Simulation summary

| Crystal | Theory | Result |
|---|---|---|
| ZrS3/SnS heterobilayer | HSE06 with r2SCAN's spin-orbit shift | calculated band gap of SnS 2.13 eV; calculated band gap of ZrS3 2.01 eV |
| In2Se3-tet/WSe2 heterobilayer | HSE06 with r2SCAN's spin-orbit shift | calculated band gap of WSe2 1.72 eV; calculated band gap of In2Se3-tet 1.50 eV |
| WSeS/MoSeTe heterobilayer | HSE06 with r2SCAN's spin-orbit shift | calculated band gap of MoSeTe 1.59 eV; calculated band gap of WSeS 1.90 eV |
| SnSe2/MoS2 heterobilayer | HSE06 with r2SCAN's spin-orbit shift | calculated band gap of MoS2 2.07 eV; calculated band gap of SnSe2 1.45 eV |
| W0.25Mo0.75S2/WTeSe heterobilayer | HSE06 with r2SCAN's spin-orbit shift | calculated band gap of WTeSe 1.493 eV; calculated band gap of W0.25Mo0.75S2 2.064 eV |
| WTeSe/SnSe2 heterobilayer | HSE06 with r2SCAN's spin-orbit shift | calculated band gap of SnSe2 1.45 eV; calculated band gap of WTeSe 1.49 eV |
| BiOCl/HfS3 heterobilayer | HSE06 with r2SCAN's spin-orbit shift | calculated band gap of HfS3 1.94 eV; calculated band gap of BiOCl 3.51 eV |
| W0.75Mo0.25Te2/SnS heterobilayer | HSE06 with r2SCAN's spin-orbit shift | calculated band gap of SnS 2.126 eV; calculated band gap of W0.75Mo0.25Te2 1.223 eV |